Ca$_2$CrN$_3$ (C2/c)
functional: r²SCAN
cell volume (48 atoms): 652.3 Å³

Li$_3$Sr$_3$SbP$_2$ (P$\bar{6}$2m)
functional: PBE
cell volume V: 216.7 Å³
number of atoms in the cell: 9
volume per atom: 24.08 Å³